Computed values

DFT-HSE06 gives AgHg<sub>2</sub>InSe<sub>4</sub> (Cm, #8) a calculated band gap of 0.2 eV.
rev-vdW-DF2 predicts that MnNiSeS (Pmm2, #25) (SL with (m, n) = (3, 3)) has a calculated band gap of 0.0 eV.